DFT results

We ran r²SCAN on the Ta-Nb-Al compound Ta2NbAl in No. 123 and found that its mean imaginary dielectric constant ε₂ due to interband transitions at wavelengths of 800 to 2500 nm is 39.
When CrMn5Co2 in I4/mmm is calculated with r²SCAN, the mean imaginary dielectric constant ε₂ due to interband transitions at wavelengths of 800 to 2500 nm is 29.
We ran r²SCAN on the Rh-Pd-Bi compound RhPd2Bi in No. 123 and found that its mean imaginary dielectric constant ε₂ due to interband transitions at wavelengths of 800 to 2500 nm is 48.
When gadolinium cobalt boride (GdCo2B2) in No. 139 is calculated with r²SCAN, the mean imaginary dielectric constant ε₂ due to interband transitions at wavelengths of 800 to 2500 nm is 22.